{"compound": "CaPPd", "space_group": "P63/mmc, No. 194", "system": "-2% (10-10) biaxial strain", "method": "PBEsol+DMFT", "electronic specific-heat coefficient γ [mJ/(mol K²)]": 4.359}
{"compound": "GaIrRhZn", "space_group": "F-43m, No. 216", "method": "PBEsol+DMFT", "electronic specific-heat coefficient γ [mJ/(mol K²)]": 2.476}
{"compound": "VSb2", "space_group": "I4/mcm", "system": "-2% biaxial strain in the (110) plane", "method": "PBEsol+DMFT", "electronic specific-heat coefficient γ [mJ/(mol K²)]": 9.255}
{"compound": "AlCu2Ti", "space_group": "P63/mmc, No. 194", "system": "+0.75% (0001) biaxial strain", "method": "PBEsol+DMFT", "electronic specific-heat coefficient γ [mJ/(mol K²)]": 4.580}
{"compound": "Sc3Ga", "system": "(10-10) film, about 11 Å thick, with Ti for the outermost Sc", "method": "PBEsol+DMFT", "electronic specific-heat coefficient γ [mJ/(mol K²)]": 24.636}
{"compound": "BaVMnP2", "space_group": "I-4m2", "system": "-2.25% biaxial strain in the (001) plane", "method": "PBEsol+DMFT", "electronic specific-heat coefficient γ [mJ/(mol K²)]": 26.085}
{"compound": "CoNi3", "space_group": "R-3m", "method": "PBEsol+DMFT", "electronic specific-heat coefficient γ [mJ/(mol K²)]": 71.80}
{"compound": "V3Pd6CuAg2", "space_group": "Cmmm", "method": "PBEsol+DMFT", "electronic specific-heat coefficient γ [mJ/(mol K²)]": 35.87}